Computed values

Crystal; Symmetry; System; Theory; Remark; Result
Hg2SeTe; P3m1; on the lattice of Cd2SeTe; r²SCAN; -; "mean nearest-neighbour distance 2.723 Å; mean distance between the mercury site and the 4 closest atoms 2.751 Å"
Sn3Ge4C; P3m1; +2% uniaxial strain along [0001], other dimensions held; r²SCAN; -; "mean nearest-neighbour distance 2.400 Å; shortest C–neighbor distance in the first coordination shell 2.028 Å; maximum distance from C to its first-shell neighbors 2.028 Å"
TiPdNiAu(100); I-4m2; thickness t = 5.8 Å; r²SCAN; -; "mean nearest-neighbour distance 2.601 Å; vertical distance between the film's topmost and bottommost nuclei 4.066 Å; minimum nearest-neighbour distance 2.502 Å"
Sr2HFBr2; P-4m2; in the unit cell of Ba2HFBr2; HSE; -; "mean nearest-neighbour distance 2.856 Å; mean distance between the strontium site and the 4 closest atoms 2.600 Å"
In2TeS; Pmn21; +2.4% uniaxial strain along [001], other dimensions held; GGA-PBEsol; -; "mean nearest-neighbour distance 2.650 Å; shortest In–neighbor distance in the first coordination shell 2.568 Å; maximum distance from In to its first-shell neighbors 2.885 Å"
In6NSb2PAs2; Cm; +2.4% biaxial strain in (001), no Poisson relaxation; r²SCAN; -; "mean nearest-neighbour distance 2.546 Å; shortest Sb–neighbor distance in the first coordination shell 2.775 Å; maximum distance from Sb to its first-shell neighbors 2.978 Å"
Pb2Hg2ZnTe5; I-4m2; in the unit cell of Cd2Hg2ZnTe5; GGA-PBEsol; -; "mean nearest-neighbour distance 2.720 Å; mean distance between the lead site and the 4 closest atoms 2.975 Å"
MnAlSn; P4/nmm; UUDD spin arrangement; GGA-PBEsol; -; mean nearest-neighbour distance 2.619 Å
VCo3Ni3; P63/m; (0001) surface, 10.0 Å film; r²SCAN; doubtful; "mean nearest-neighbour distance 2.422 Å; vertical distance between the film's topmost and bottommost nuclei 8.019 Å; minimum nearest-neighbour distance 2.385 Å"
Sr2Sn(001); Pnma; thickness t = 20.0 Å; r²SCAN; -; "mean nearest-neighbour distance 3.352 Å; vertical distance between the film's topmost and bottommost nuclei 18.34 Å; minimum nearest-neighbour distance 3.298 Å"
Mg2OS; Pmmn; +1.6% biaxial strain in (001), no Poisson relaxation; r²SCAN; -; "mean nearest-neighbour distance 2.162 Å; shortest S–neighbor distance in the first coordination shell 2.543 Å; maximum distance from S to its first-shell neighbors 2.835 Å"
Pt2PdSe6; P-31m; shear strain of +1.5% between the [11-20] and [1-100] directions; r2SCAN+D3(BJ); -; "mean nearest-neighbour distance 2.509 Å; shortest Pt–neighbor distance in the first coordination shell 2.506 Å; maximum distance from Pt to its first-shell neighbors 2.516 Å"
BaLa2O2(101); I4/mmm; thickness t = 12.2 Å; r²SCAN; -; "mean nearest-neighbour distance 2.680 Å; vertical distance between the film's topmost and bottommost nuclei 10.52 Å; minimum nearest-neighbour distance 2.276 Å"
Sc4Pd2Ag; -; thin film exposing the (0001) face, film thickness ~15 Å, plane indexed on the ordered lattice, Er replacing the outermost Sc atoms; GGA-PBEsol; -; "mean nearest-neighbour distance 2.802 Å; thickness between the outermost atoms 13.61 Å; substituent–host NN distance in the slab 3.032 Å"
K2TaSCl5; I4mm; on the lattice of Rb2TaSCl5; r²SCAN; -; "mean nearest-neighbour distance 2.631 Å; mean distance between the potassium site and the 12 closest atoms 3.581 Å"
Ag2Li2MoO4; C2/m; in the unit cell of Na2Li2MoO4; GGA-PBEsol; -; "mean nearest-neighbour distance 2.054 Å; mean distance between the silver site and the 5 closest atoms 2.619 Å"
BeZnSe2; Pmn21; (110) surface, 10.2 Å film; HSE; -; "mean nearest-neighbour distance 2.227 Å; vertical distance between the film's topmost and bottommost nuclei 9.339 Å; minimum nearest-neighbour distance 2.029 Å"
Sc2NiZn; Amm2; in the unit cell of Y2NiZn; r²SCAN; -; "mean nearest-neighbour distance 2.662 Å; mean distance between the scandium site and the 7 closest atoms 2.956 Å"
Ba2ZnSn(110); Fm-3m; thickness t = 8.7 Å; GGA-PBEsol; -; "mean nearest-neighbour distance 3.477 Å; vertical distance between the film's topmost and bottommost nuclei 5.743 Å; minimum nearest-neighbour distance 3.409 Å"
C4H8N2O4; C2/m; shear strain of +2.4% between the [100] and [010] directions; HSE06+D3; -; "mean nearest-neighbour distance 1.125 Å; shortest O–neighbor distance in the first coordination shell 1.253 Å; maximum distance from O to its first-shell neighbors 1.254 Å"
A15 V3Au; -; +1.5% biaxial strain in (111), no Poisson relaxation; r²SCAN; -; "mean nearest-neighbour distance 2.518 Å; shortest V–neighbor distance in the first coordination shell 2.447 Å; maximum distance from V to its first-shell neighbors 3.026 Å"
Y2HfRh2(100); P4/mbm; thickness t = 10.4 Å; r²SCAN; -; "mean nearest-neighbour distance 2.712 Å; vertical distance between the film's topmost and bottommost nuclei 9.464 Å; minimum nearest-neighbour distance 2.568 Å"
In4GaAs3Sb2; Imm2; +2.25% biaxial strain in (010), no Poisson relaxation; r²SCAN; -; "mean nearest-neighbour distance 2.830 Å; shortest As–neighbor distance in the first coordination shell 2.680 Å; maximum distance from As to its first-shell neighbors 2.924 Å"
C16H4Cl4P4; P-1; at 1.5 GPa; rVV10; doubtful: the k-mesh, or the interpolation on it, may be too coarse; "mean nearest-neighbour distance 1.409 Å; mean distance between the phosphorus site and the 2 closest atoms 1.780 Å"